r2SCAN+rVV10 predicts that monoclinic Cl₆KPa (C2/m) has a calculated minimum direct band gap of 2.80 eV and a calculated Eg (with SOC) of 2.63 eV.
r2SCAN+rVV10 predicts that RbLiGa2Cl8 (R-3) has a splitting of the top two valence bands of 0.00 eV.
r2SCAN + spin-orbit coupling predicts that holes in Ca4BiNTe (Cmcm) (remark: The undoped crystal's own electrons and holes change the coefficient by 10 μV/K or more up to 10¹⁸ per cm³ at 900 K, and the second set's often at heavier doping and lower temperature too. Those values hang on the gap, and on giving electrons and holes the same relaxation time. r2SCAN usually makes a gap too narrow. HSE06 gives these bands a gap of 0.87 eV) has a peak τ-scaled power factor σS²/τ at 300 K under the constraint abs(S) ≥ 100 μV K⁻¹ of 2.4 ×10¹⁰ W/(m K² s).
r2SCAN gives MgLa2YO (P4/mmm) an average DOS within approximately ±0.4 eV of the Fermi level of 0.806 states/eV per atom.